Simulation summary

Within r²SCAN, RbPaO2S (P4mm, no. 99) is found to have a formation energy relative to the convex hull of 55 meV per atom, an E_coh of 5.97 eV/atom, a density ρ of 6.12 g/cm3 and a ΔE_f with SOC of -2.837 eV/atom.

MgCrSe2 (P4/mmm) was studied in r²SCAN, where its chromium 3d occupation number per atom equals 4.8, its centre of gravity of the occupied Cr 3d states with respect to the Fermi energy equals -1.99 eV, its selenium 4p occupation number per atom equals 5.1 and its centre of gravity of the occupied Se 4p states with respect to the Fermi energy equals -3.81 eV.

A complex of Cd incorporated on the In sublattice and Cd incorporated on the In sublattice in zincblende InP (F-43m, no. 216) was studied in HSE, where its (-1/-2) charge transition level above the VBM equals 0.35 eV and its (-1/-2) charge transition level below the CBM equals 1.00 eV.

Within HSE, CePa4O10 (I4/mmm, no. 139) is found to have a largest absolute integrated magnetization in any Ce atomic sphere of 0.94 μB and a largest absolute integrated magnetization in any Pa atomic sphere of 0.72 μB.

C11H12N2O2 (P-1) was studied in r2SCAN+rVV10, where its formation energy relative to the convex hull equals 145 meV per atom, its E_coh equals 4.97 eV/atom and its density ρ equals 1.46 g/cm3.

Within r²SCAN, Cr2Si2O7(111) surface (C2/m, no. 12) is found to have a surface energy per unit area of 1.26 J/m^2.

Within r2SCAN+U, CaPuBr6 (R-3, no. 148) is found to have a ΔE_f of -1.84 eV/atom.

Within r²SCAN, TlSc(CO3)2 (C2/c, no. 15) is found to have a m_e* of 1.50 m₀.

Mo2TcC(10-14) surface (R-3m, no. 166) was studied in r²SCAN, where its surface energy per unit area equals 1.78 J/m^2.

Within AM05, SrAl2Zn2Ga2 (R-3m, no. 166) is found to have a density of states N(E) averaged over approximately E_F ± 0.2 eV of 0.318 states/eV per atom.

Within r²SCAN, La2Ru2In (Immm, no. 71) is found to have a magnitude of e²qQ/h at the Ru site of 11.0 MHz, a highest-frequency Ru NQR line of 3.21 MHz, an EFG V_zz (In) of 16.2 ×10²¹ V/m², an electric field gradient asymmetry η at the indium nucleus of 0.49, a magnitude of e²qQ/h at the In site of 303 MHz and a highest-frequency In NQR line of 49.5 MHz.

YRh2NiB (P4/mmm, no. 123) (+2% uniaxial strain along [100], other dimensions held) was studied in HSE, where its computed electronic band gap equals 0.00 eV.

Within r2SCAN+rVV10, Ba2AsN2 (C2/m, no. 12) is found to have a formation energy relative to the convex hull of 85 meV per atom, an E_coh of 4.31 eV/atom and a density ρ of 4.62 g/cm3.

Within r2SCAN+rVV10, BaPtCl5 (C2/c, no. 15) is found to have a formation energy relative to the convex hull of 37 meV per atom, an E_coh of 3.79 eV/atom and a density ρ of 4.91 g/cm3.

C8H18N2NiP2S2 (P21/c, no. 14) was studied in r2SCAN+rVV10, where its B/G ratio equals 1.84, its compressional wave velocity equals 3.37 km/s, its v_t equals 1.89 km/s, its average acoustic velocity equals 2.11 km/s, its characteristic Debye temperature Θ equals 287 K and its amorphous limit of the lattice thermal conductivity equals 0.83 W m-1 K-1.

Within r2SCAN+rVV10, BaAl2Se2S2 (Cccm, no. 66) (at 600 K) is found to have a lattice thermal conductivity (k_L) of 1.4 W m-1 K-1, a lattice thermal conductivity κ_l in the absence of isotopic disorder of 1.4 W m-1 K-1, a κ_lat (grain size 100 nm) of 1.1 W m-1 K-1, a lattice contribution to the thermal diffusivity of 0.94 mm²/s, a C_V/V of 1.49 MJ/(m³ K) and a heat-capacity-weighted anharmonic linewidth (% of frequency) of 3.9.